Calculated properties

formula; space group; system; functional; CO adsorption energy (HSE06+D4) [eV]
orthorhombic magnesium silicon nitride(010) surface; Pna2₁; slab: large; the study of adsorption in HSE06+D4 (starting from r²SCAN+rVV10's structures); -1.21